monoclinic Sr2In3Sn2 [C2/m, no. 12] was studied in DFT-r2SCAN, where its interband ε2 (3 eV) equals 16 and its interband ε2 (5 eV) equals 4.1.
Within DFT-r2SCAN, tetragonal LaAgBiO [P4/nmm, no. 129] is found to have an interband ε2 (3 eV) of 19 and an interband ε2 (5 eV) of 6.6.
Within DFT-r2SCAN, trigonal LiTbCu2P2 [P-3m1, no. 164] is found to have an interband ε2 (3 eV) of 13 and an interband ε2 (5 eV) of 9.3.
Mg2Rh3Sb [Cmmm] was studied in DFT-r2SCAN, where its interband ε2 (0.5 eV) equals 33, its interband ε2 (0.75 eV) equals 28, its interband ε2 (1 eV) equals 30, its interband ε2 (1.25 eV) equals 25, its interband ε2 (1.5 eV) equals 19 and its interband ε2 (2 eV) equals 16.
Within DFT-r2SCAN, orthorhombic La2Pd3Cu2 [Cmcm, no. 63] is found to have an interband ε2 (3 eV) of 14 and an interband ε2 (5 eV) of 7.4.
Within DFT-r2SCAN, orthorhombic CeReB4 [Pbam, no. 55] is found to have an interband ε2 (3 eV) of 14 and an interband ε2 (5 eV) of 11.
Within r²SCAN+rVV10, monoclinic NiRh3Se8 [C2/m, no. 12] is found to have an interband ε2 (0.5 eV) of 60, an interband ε2 (0.75 eV) of 42, an interband ε2 (1 eV) of 32, an interband ε2 (1.25 eV) of 23, an interband ε2 (1.5 eV) of 18 and an interband ε2 (2 eV) of 17.
orthorhombic Sc5Rh2Ga5 [Immm, no. 71] was studied in DFT-r2SCAN, where its interband ε2 (3 eV) equals 13 and its interband ε2 (5 eV) equals 9.8.
monoclinic Ca2ScZrSb4 [P2/m, no. 10] was studied in r²SCAN+rVV10, where its interband ε2 (3 eV) equals 8.5 and its interband ε2 (5 eV) equals 7.7.
orthorhombic ScAlSn [Cmcm, no. 63] was studied in DFT-r2SCAN, where its interband ε2 (0.5 eV) equals 35, its interband ε2 (0.75 eV) equals 41, its interband ε2 (1 eV) equals 34, its interband ε2 (1.25 eV) equals 34, its interband ε2 (1.5 eV) equals 30 and its interband ε2 (2 eV) equals 21.
Within DFT-r2SCAN, trigonal In7Ga2 [P-31m, no. 162] is found to have an interband ε2 (0.5 eV) of 44, an interband ε2 (0.75 eV) of 23, an interband ε2 (1 eV) of 36, an interband ε2 (1.25 eV) of 34, an interband ε2 (1.5 eV) of 29 and an interband ε2 (2 eV) of 35.
Within DFT-r2SCAN, cubic ZrNiIrSn [F-43m, no. 216] is found to have an interband ε2 (0.5 eV) of 37, an interband ε2 (0.75 eV) of 9.7, an interband ε2 (1 eV) of 13, an interband ε2 (1.25 eV) of 23, an interband ε2 (1.5 eV) of 11 and an interband ε2 (2 eV) of 22.
tetragonal Cu2MnSb [P4/mmm, no. 123] was studied in DFT-r2SCAN, where its interband ε2 (0.5 eV) equals 76, its interband ε2 (0.75 eV) equals 61, its interband ε2 (1 eV) equals 32, its interband ε2 (1.25 eV) equals 25, its interband ε2 (1.5 eV) equals 23 and its interband ε2 (2 eV) equals 24.
Within DFT-r2SCAN, tetragonal PtAg2Au9 [P4/mmm, no. 123] is found to have an interband ε2 (3 eV) of 7.6 and an interband ε2 (5 eV) of 4.9.
Ca3AuIn3Si2 [P-62m] was studied in DFT-r2SCAN, where its interband ε2 (3 eV) equals 15 and its interband ε2 (5 eV) equals 4.9.
rhombohedral Mg3Ag2Al7 [R-3m, no. 166] was studied in DFT-r2SCAN, where its interband ε2 (0.5 eV) equals 125, its interband ε2 (0.75 eV) equals 79, its interband ε2 (1 eV) equals 54, its interband ε2 (1.25 eV) equals 48, its interband ε2 (1.5 eV) equals 51 and its interband ε2 (2 eV) equals 32.